Computed values

formula  symmetry  theory  result
wurtzite cadmium(II) telluride  -  DFT (PBEsol)  unit cell volume (4 atoms) 137.5 Å³
Pd₂AuSn₂  P3̄m1  PET-OMat-S (machine-learned potential)  unit cell volume 101.9 Å³; number of atoms in the cell 5